Simulation summary

At the Boltzmann equation in r2SCAN+U, with Gd's mass set to 47.9 level, Gd2TiO5 [Pnma] (temperature: 300, mass of: Gd, mass: 47.9) (remark: without scattering by spins) shows a r2SCAN+U phonon thermal conductivity in the b direction at room temperature from the Boltzmann transport equation with one element's atomic mass changed of 12.23 W m-1 K-1 and a c-axis lattice thermal conductivity at room temperature from the Boltzmann transport equation in r2SCAN+U with the atomic mass of one element modified of 6.39 W m-1 K-1.